DFT results

- Na3Ca2SbS6 (space group C2/m): r2SCAN electron effective mass at 15° from the normal to the bc plane 0.55 m_0, effective mass of electrons along the crystallographic b axis 0.68 m_0, conduction-band effective mass at 15° from the c axis 1.2 m_0